First-principles data

SevenNet-0 (machine-learned potential) gives Ti<sub>3</sub>VSi<sub>8</sub> (titanium vanadium silicide) [Amm2] a unit cell volume (Z = 2) of 335.6 Å³.
HSE06 gives ordered CsLiSe<sub>0.5</sub>S<sub>0.5</sub> [P4/nmm] a volume of the unit cell of 331.9 Å³, a number of atoms in the cell of 12 and a volume per atom of 27.66 Å³.
PET-MAD-S 1.6 (machine-learned potential) predicts that TaPt<sub>8</sub> intermetallic [I4/mmm] has a volume of the unit cell (Z = 2) of 278.7 Å³.
PBE+D3(BJ) gives zinc-blende GaP [F-43m] a cell volume V of 165.3 Å³, a number of formula units Z of 4 and a volume per atom of 20.66 Å³.
rVV10 gives ReWS3Se [Cm, #8] a volume of the unit cell (12 atoms) of 230.1 Å³.
r²SCAN predicts that As<sub>2</sub>GeLa<sub>6</sub> [Amm2] has a unit cell volume (18 atoms) of 522.9 Å³.
PBEsol predicts that barium oxide (BaO) [P6<sub>3</sub>/m] has a conventional cell volume (Z = 6) of 371.5 Å³ and a volume per atom of 30.96 Å³.
r²SCAN predicts that Sr<sub>3</sub>Pd<sub>4</sub>H<sub>12</sub> (strontium palladium hydride) [P4/mmm] has a cell volume V (Z = 1) of 209.0 Å³.
PBEsol predicts that ordered TiW<sub>0.5</sub>Mo<sub>0.5</sub>Si<sub>2</sub> [Pmm2] has a conventional cell volume (8 atoms) of 114.6 Å³.
PBE predicts that Gd2BiO3Cl3 [Pmmn] has a conventional cell volume of 391.7 Å³ and a number of atoms in the cell of 18.
r²SCAN gives titanium monosulfide (TiS) [P-6m2] a unit-cell volume of 29.67 Å³, a number of atoms in the cell of 2 and a volume per atom of 14.83 Å³.
r²SCAN predicts that Cu3Au-type Pt<sub>3</sub>Sc has a unit cell volume of 62.96 Å³, a number of atoms in the cell of 4 and a volume per atom of 15.74 Å³.